a-As26Ge21Te48S5 was studied in r2SCAN+rVV10 (remark: a learned potential made the glass), where its density equals 5.097 g/cm³, its Young's modulus equals 20.735 GPa, its mean coordination equals 2.713, its mean bond length equals 2.590 Å and its formation energy equals 0.053 eV/atom.

Within a learned potential, amorphous Si69Sr31 oxynitride with 31% N is found to have a density of 3.282 g/cm³, a number density of 70.502 atoms/nm³ and a mean coordination of the cations of 4.921.

Within r2SCAN+rVV10, a-Ge28S56Se16 (remark: a learned potential made the glass) is found to have a density of 2.882 g/cm³, a Young's modulus of 12.090 GPa, a mean coordination of 2.557, a mean bond length of 2.251 Å and a formation energy of -0.219 eV/atom.

BiSbO2Se (space group I4mm) was studied in r2SCAN+rVV10, where its density equals 8.11 g/cm³, its energy above competing phases equals 36 meV/atom and its cohesive energy equals 3.83 eV/atom.

Within r2SCAN+rVV10, VSbP (space group P2/m) is found to have a density of 5.94 g/cm³, an energy above competing phases of 178 meV/atom, a cohesive energy of 4.20 eV/atom and a states at Fermi level of 0.51 per eV per atom.

amorphous 57.9SiO2-32.8GeO2-9.3Al2O3 (mol%) was studied in r2SCAN+rVV10 (remark: a learned potential made the glass), where its density equals 2.746 g/cm³, its Young's modulus equals 63.169 GPa, its mean coordination of the cations equals 4.039, its mean bond length equals 1.679 Å and its formation energy equals -2.588 eV/atom.

Gd2MoO2 (space group I4/mmm) was studied in DFT-PBEsol, where its density equals 7.736 g/cm³, its mean distance to the nearest neighbour equals 2.481 Å, its lattice constant a equals 3.886 Å, its lattice constant c equals 12.57 Å and its mean distance from the Mo site to its 20 nearest neighbours equals 3.618 Å.

Within r2SCAN+rVV10, SnIr2O7 (space group Pm) is found to have a density of 8.89 g/cm³, an energy above competing phases of 35 meV/atom, a cohesive energy of 5.01 eV/atom and a states at Fermi level of 0.27 per eV per atom.

Within r2SCAN+rVV10, GeGa4STe6 (space group P-3m1) is found to have a density of 6.086 g/cm³, a mean distance to the nearest neighbour of 2.742 Å, a lattice constant a of 3.981 Å, a lattice constant c of 22.84 Å and a mean distance from the Ga site to its 6 nearest neighbours of 2.803 Å.

Zn3Al2 (space group I4/mmm) was studied in DFT-r2SCAN, where its density equals 5.487 g/cm³, its mean distance to the nearest neighbour equals 2.755 Å, its lattice constant a equals 2.773 Å, its lattice constant c equals 19.69 Å and its mean distance from the Zn site to its 14 nearest neighbours equals 2.933 Å.

Mg2SnGeN4 (space group Pmn21) was studied in r2SCAN+rVV10, where its density equals 4.85 g/cm³, its energy above competing phases equals 18 meV/atom and its cohesive energy equals 4.45 eV/atom.

HgPb2Sn3Te6 (space group C2/m) was studied in DFT-r2SCAN, where its density equals 7.395 g/cm³, its mean distance to the nearest neighbour equals 3.143 Å, its lattice constant a equals 19.86 Å, its lattice constant b equals 4.515 Å, its lattice constant c equals 8.928 Å and its β of the conventional cell equals 103.0 °.

amorphous Sn71Zn22Ga7 oxide was studied in r2SCAN+rVV10 (remark: a learned potential made the glass), where its density equals 6.30 g/cm³.

As measured, KAlMo2O8 (P-3m1) has a density of 3.42 g/cm³ (directly measured density). KAlMo2O8 (space group P-3m1) was studied in r2SCAN+rVV10, where its density equals 3.52 g/cm³, its energy above competing phases equals -7 meV/atom and its cohesive energy equals 5.72 eV/atom.

Within DFT-r2SCAN, amorphous Fe73Al18Ta9 (remark: a learned potential made the glass) is found to have a density of 7.948 g/cm³, a mean coordination of 12.525, a mean bond length of 2.640 Å and a formation energy of 0.035 eV/atom.

Zr4N3Cl2 (space group P-3m1) was studied in r2SCAN+D4, where its density equals 5.81 g/cm³, its energy above competing phases equals 41 meV/atom and its states at Fermi level equals 0.37 per eV per atom.

Experimentally, Cu2O (Pn-3m) has a cohesive energy of 3.77 eV per atom (heats of formation). Experimentally, Cu2O (cuprite, Pn-3m) has a density of 6.14 g/cm³ (from specific gravity). Within DFT-r2SCAN, Cu2O (space group Pn-3m) (no spin) is found to have a density of 6.21 g/cm³ and a cohesive energy of 4.03 eV/atom.

Within DFT-r2SCAN, Zr2Ga (space group I4/mcm) is found to have a density of 6.86 g/cm³, an energy above competing phases of -13 meV/atom, a cohesive energy of 5.27 eV/atom and a states at Fermi level of 0.85 per eV per atom.

BaMg3O4 (space group P4/nmm) was studied in DFT-r2SCAN, where its density equals 4.47 g/cm³ and its cohesive energy equals 5.11 eV/atom.

BaZnO (space group I4/mmm) was studied in DFT-r2SCAN, where its density equals 6.27 g/cm³, its energy above competing phases equals 41 meV/atom, its cohesive energy equals 3.94 eV/atom and its states at Fermi level equals 0.09 per eV per atom.

Within DFT-r2SCAN, KNdF4 (space group P-6) is found to have a density of 4.89 g/cm³ and an energy above competing phases of 11 meV/atom.

Within r2SCAN+rVV10, a-As37Ge23Te40 (remark: a learned potential made the glass) is found to have a density of 5.218 g/cm³, a Young's modulus of 25.980 GPa, a mean coordination of 2.837, a mean bond length of 2.578 Å and a formation energy of 0.077 eV/atom.

Within DFT-r2SCAN, AlGaB4 (space group Fddd) is found to have a density of 4.340 g/cm³, a mean distance to the nearest neighbour of 1.963 Å, a lattice constant a of 6.062 Å, a lattice constant b of 10.50 Å and a lattice constant c of 13.47 Å.

Within DFT-r2SCAN, CaWON2 (space group Pmc21) is found to have a density of 6.93 g/cm³.